Simulation summary

r2SCAN meta-GGA predicts that CuCd2(PO4)2 [P-1] has a formation energy per atom of -1.9 eV/atom.

r2SCAN+rVV10 predicts that C8H12Br4CuN6 [P2_1/c] has an electric field gradient (EFG) Vzz at copper nuclei of -12.5 ×10²¹ V/m², an electric field gradient asymmetry η at the copper nucleus of 0.00, an absolute value of the nuclear quadrupole coupling constant of copper of 66.3 MHz and a highest NQR transition frequency for Cu of 33.2 MHz.

r2SCAN meta-GGA gives the Hf4O5N2(211) surface [I4cm] (remark: may be polar) a surface formation energy of 1.9 J/m².

r2SCAN meta-GGA gives LaCoN3 [P-1] an electric field gradient (EFG) Vzz at lanthanum nuclei of 11.3 ×10²¹ V/m², an electric field gradient asymmetry η at the lanthanum nucleus of 0.42, an absolute value of the nuclear quadrupole coupling constant of lanthanum of 56.3 MHz, a highest NQR transition frequency for La of 11.8 MHz, an electric field gradient (EFG) Vzz at cobalt nuclei of 3.75 ×10²¹ V/m² and an electric field gradient asymmetry η at the cobalt nucleus of 0.68.

r2SCAN meta-GGA predicts that the MnNi3Ga(100) surface [Cmmm] has a work function Φ of 4.5 eV.

r2SCAN+D3(BJ) gives the GaAl2N2P(11-20) surface [P3m1] (8.3 Å thick film) a surface electron affinity χ of 4.0 eV.

r2SCAN with HSE06 band edges gives a Li dopant on a Cd site in Mg2CdS3 [Fdd2] (optimal growth conditions for forming the defect) a defect formation energy at mid-gap of 0.39 eV.

r2SCAN meta-GGA predicts that U2Re2C3 [C2/m] (non-spin-polarized) has a volumetric mass density of 16.05 g/cm³, a cohesive energy of the solid of 7.21 eV/atom and a total DOS at the Fermi energy of 0.731 per eV per atom.

r2SCAN meta-GGA predicts that V4AuC2S [P-6m2] has a total DOS at the Fermi energy calculated with SOC of 0.74 per eV per atom.

r2SCAN meta-GGA gives Pb2(CO3)F2 [Pbcn] an electron effective mass of 0.96 m₀.

r2SCAN+rVV10 predicts that TiP3N6 [C2] has a volumetric mass density of 3.46 g/cm³, an E_hull (compound itself excluded from the hull) of 88 meV/atom and a cohesive energy of the solid of 5.15 eV/atom.

r2SCAN meta-GGA predicts that BiZrO4 [P-1] has an O 2p PDOS per atom integrated over occupied states of 4.9 and a centroid of the occupied O 2p PDOS (E_VBM = 0) of -2.59 eV.

PBEsol+SOC predicts that a (0001) slab of Co2Se3 (cobalt(III) selenide) [R-3c] (5.2 Å thick film) has an average DOS within approximately ±0.4 eV of the Fermi level of 0.899 states/eV per atom, a maximum spin magnetic moment on a single atom of 1.455 Bohr magnetons and a maximum magnitude of the site-projected orbital moment of 0.092 Bohr magnetons.

r2SCAN shifted to the HSE06 gap gives Li4PtCrO6 [C2] a refractive index extrapolated to infinite wavelength of 2.33, a high-frequency dielectric constant of 5.42, an index of refraction at 589 nm of 2.75, a double refraction at long wavelengths of 0.244, a birefringence value (Δn) at λ = 589 nm of 0.793 and a threshold energy for direct absorption of 1 per micrometer of 1.96 eV.

the study of a defect in DD-RSH-CAM (with r2SCAN+rVV10's lattice and size correction) predicts that a Pd dopant on an Ag site in Ag2CdGeS4 [Pmn2_1] has a DD-RSH-CAM donor transition level below the conduction band minimum of 1.89 eV, a defect acceptor ionization energy EA − EV from DD-RSH-CAM of 2.03 eV and a DD-RSH-CAM energy separation between the deepest defect level and the nearer of the VBM and CBM of 0.53 eV.

r2SCAN with HSE06 band edges gives an O interstitial in TiSn7O16 [Immm] (remark: further charges may be stable) an emission FWHM at room temperature for hole capture in charge state -2 of 0.72 eV.

r2SCAN meta-GGA gives Mg3Ag3Zn2Ga [P-62m] an electric field gradient (EFG) Vzz at magnesium nuclei of -0.41 ×10²¹ V/m², an electric field gradient asymmetry η at the magnesium nucleus of 0.28, an absolute value of the nuclear quadrupole coupling constant of magnesium of 1.99 MHz, a highest NQR transition frequency for Mg of 0.587 MHz, an electric field gradient (EFG) Vzz at silver nuclei of -3.21 ×10²¹ V/m² and an electric field gradient asymmetry η at the silver nucleus of 0.74.

SevenNet-l3i5 (machine-learned potential) gives Mg2Cd3ZnO6 [C2] a bulk modulus of 81 GPa.

r2SCAN meta-GGA predicts that Gd(SeO3)Cl [Pnma] (at 300 K) has an a-axis phonon thermal conductivity κph of 0.93 W m⁻¹ K⁻¹, a phonon thermal conductivity along b of 2.9 W m⁻¹ K⁻¹ and a c-axis phonon thermal conductivity kph of 1.6 W m⁻¹ K⁻¹.

r2SCAN+rVV10 predicts that PdCr(NH3)4O4 [I4_1/amd] has a calculated electronic band gap of 2.7 eV.

r2SCAN+rVV10 predicts that P6/mmm MgB2(0001) on P63/mmc CuScO2(11-22) (remark: this method failed a lab check: work of separation) has a work of separation per unit area of 2.45 J/m².

r2SCAN meta-GGA gives AgHg2BS4 [Pmn21] a Raman shift Δν̃ of the most intense peak of 266 cm-1, a strongest Raman peak area as % of total spectral area of 16, a Raman scattering efficiency of the most intense mode of 2700 ×10⁻⁹ per cm per sr, a combined scattering efficiency of all Raman-active modes of 17000 ×10⁻⁹ per cm per sr and an average high-frequency dielectric constant ε∞ of 8.05.

r2SCAN meta-GGA predicts that Ce2CoNi2 [C2/m] has an electric field gradient (EFG) Vzz at cobalt nuclei of 14.9 ×10²¹ V/m², an electric field gradient asymmetry η at the cobalt nucleus of 0.33, an absolute value of the nuclear quadrupole coupling constant of cobalt of 151 MHz, a highest NQR transition frequency for Co of 32.0 MHz, an electric field gradient (EFG) Vzz at nickel nuclei of 13.4 ×10²¹ V/m² and an electric field gradient asymmetry η at the nickel nucleus of 0.09.

r2SCAN meta-GGA gives the TlBa2TaO6(20-25) surface [R-3] (remark: may be polar) a surface formation energy of 1.1 J/m².